DFT results

* SrSnSiO5 in C2/c, #15, hole transport: HSE06 with spin–orbit coupling Seebeck coefficient at 900 K (doping 1e+18 per cm³) 774 μV/K, Seebeck coefficient at 900 K (doping 1e+19 per cm³) 575 μV/K, Seebeck coefficient at 900 K (doping 1e+20 per cm³) 377 μV/K, Seebeck coefficient at 900 K (doping 1e+21 per cm³) 178 μV/K
* C49 TiSi2, neutral Ti vacancy defect (Vac(Ti)), Ti-rich limit: r2SCAN unrelaxed formation energy 3.34 eV, change of net moment 0.0 μB
* Bi2Ti2O7 in P31, #144: r2SCAN calculated least direct gap 2.97 eV, calculated band gap with spin-orbit coupling 2.83 eV [experiment: Bi2Ti2O7 (pyrochlore, Fd-3m): band gap = 2.8 eV (approximate)]
* Cr3Si-type Ta3Pt: MACE-MPA-0 (machine-learned potential) bulk modulus 305 GPa
* SrInAlTe4 in P4/nbm, #125, hole transport: HSE06 with spin–orbit coupling highest power factor over relaxation time (300 K) 8.9 ×10¹⁰ W/(m K² s), highest power factor over relaxation time (600 K) 20 ×10¹⁰ W/(m K² s), highest power factor over relaxation time (900 K) 29 ×10¹⁰ W/(m K² s)
* SiB:H glass (28 at.% Si, 44 at.% B and 28 at.% H, mass density 1.985 g cm⁻³): r²SCAN+rVV10 (remark: a learned potential made the glass) Young's modulus 102.120 GPa, mean coordination 5.233, mean bond length 1.945 Å, formation energy 0.114 eV/atom, pressure 2.186 GPa
* La3Pd5 in P-62m, #189: r2SCAN resistivity times mean free path along worst axis 33.3 ×10⁻¹⁶ Ω m²
* C22H16CuN10O6 in P-1: r²SCAN+rVV10 field gradient Vzz (Cu) -12.8 ×10²¹ V/m², field gradient's asymmetry (Cu) 0.15, quadrupole coupling size (Cu) 68.2 MHz, highest NQR line (Cu) 34.2 MHz
* Sc2Mg2Zr2Nb4CuAl9 in R-3m, #166: PBEsol density 4.81 g/cm³, energy above competing phases 56 meV/atom, states at Fermi level 0.60 per eV per atom
* K2Pm2ZrS6 in C2/m: r²SCAN+rVV10 energy of formation -2.05 eV per atom
* La4SnPS2 in P2/m, #10: r²SCAN+rVV10 elastic constant (C11) 115 GPa, elastic constant (C12) 39.1 GPa, elastic constant (C13) 50.2 GPa, elastic constant (C22) 116 GPa, elastic constant (C23) 54.9 GPa, elastic constant (C33) 108 GPa
* WRu3CoSi5 in P4mm, #99, under biaxial strain of +2.4% in the (001) plane: HSE12s density of states within about 0.2 eV of the Fermi level 0.399 states/eV per atom, energy relative to the unstrained cell 22.25 meV/atom, mean in-plane stress, positive in tension 11.30 GPa
* zinc-blende InAs, T = 300 K: r²SCAN+rVV10 median free path (heat carriers) 400 nm, median speed (heat carriers) 2.2 km/s, median lifetime (heat carriers) 170 ps
* ZrSnSi2O7 in C2: r2SCAN energy above hull 100 meV/atom, cohesive energy 6.32 eV/atom, density 4.47 g/cm³, formation energy with spin-orbit coupling -2.842 eV/atom
* NaCl-type ScAs: r2SCAN bulk modulus 92 GPa
* C4H10N4S2 in P21/c, #14: HSE06+BSE binding energy of the lowest direct exciton 2.083 eV, energy of the lowest bright exciton 4.139 eV, refractive index at 589 nm with excitons 1.889
* Cs2Au2Hg in C2/c, #15: r²SCAN shifted to the HSE06 gap with spin–orbit coupling refractive index at long wavelengths 3.56, electronic permittivity 12.7, refractive index at 589 nm 2.54, birefringence at long wavelengths 0.627, birefringence at 589 nm 0.805, onset of direct absorption at 1 per μm 0.60 eV
* Ca2FePt4Ge3 in P-4m2, #115: r2SCAN site moments (Ca) -0.04 μB, site moments (Fe) 3.15 μB
* TaPO in P21/c: r2SCAN density of states within about 0.4 eV of the Fermi level 0.318 states/eV per atom
* InGeSb in R3m: LDA lowest optical phonon at the zone centre (negative if imaginary) 61.83 cm⁻¹
* TiW3 in Fm-3m, #225: r2SCAN energy of formation -0.04 eV per atom
* Rb2ReI2Cl4 in C2/m, #12: r²SCAN+rVV10 sizes of spin moments (with spin-orbit coupling, Re) 1.77 μB
* NaYbP2S6 in P-1, #2: r2SCAN volume 22.6 Å³ per atom
* MgHf(SO4)3 in R3c, #161: HSE06 electronic permittivity 2.40, refractive index 1.55, birefringence 0.015, reflectance below the gap 0.046, electronic polarisability 18.7 Å³ per formula unit
* Mg2Ga2S5, sheet, two layers, parallel, S over S: r²SCAN+D4 binding energy of the two layers 0.146 J/m²
* CrGe2 in I4/mmm, #139: r2SCAN largest atomic moment 2.93 μB, magnetisation 0.00 T, size of the spin polarisation at Fermi level 0.00 %, lead of parallel spins over the best other order -16 meV per magnetic atom
* PtAg5 in Cmmm, #65: r²SCAN+SOC energy of formation 0.00 eV per atom
* MnCd2In4Pb2 in P-1, #2: r2SCAN density 8.47 g/cm³, energy above competing phases 63 meV/atom, cohesive energy 2.25 eV/atom, states at Fermi level 0.42 per eV per atom
* Hf3N4 in R-3m, #166: r2SCAN shear modulus 72.1 GPa, Young's modulus 195 GPa, Poisson ratio 0.36, density 11.7 g/cm³, hydrostatic bulk modulus 219 GPa, universal anisotropy index 9.0 [experiment: Hf3N4 (cubic (c-Hf3N4), I-43d): density = 13.06 g/cm³, bulk modulus = 227 GPa]
* interface between Ni3Sn4 and GaSb(100): r²SCAN with HSE06 band edges (remark: this method failed its lab check) electron barrier 0.41 eV, hole barrier 0.13 eV
* ZrSnSe4 in Pmn21, Ta substituting for Zr, 1 in 4: rev-vdW-DF2 (remark: doubtful: it includes the strain energy of another functional's geometry) substitution energy 1.28 eV
* LiZrCoSn in F-43m, #216: r2SCAN electron density of states mass 6.7 m_e, effective density of conduction states at 300 K 4.4e+20 per cm³, distance to the next conduction band 0.88 eV, hole mass 1.3 m_e, hole density of states mass 5.1 m_e, effective density of valence states at 300 K 2.9e+20 per cm³